Computed values

formula	symmetry	system	method	n(589 nm) with excitonic effects
tetragonal Al2SrS4	I422	on the lattice of BaAl2S4	HSE06+BSE	2.242
PdO2	R-3m	on the lattice of NiO2	HSE06+BSE	3.244
rhombohedral In2ScLaO6	R-3	-	HSE06+BSE	2.053